[WC] tetragonal Cu2O6P2Sr (#140): cell volume = 592.4 Å³, number of atoms in the cell = 44
[RPBE] AgAu (P4/mmm): cell volume (2 atoms) = 36.96 Å³, volume per atom = 18.48 Å³
[LDA] trigonal S3SeSnTi (#156): cell volume = 121.9 Å³, number of formula units Z = 1
[r2SCAN] CsCl-type AuLu: cell volume (Z = 1) = 43.18 Å³, volume per atom = 21.59 Å³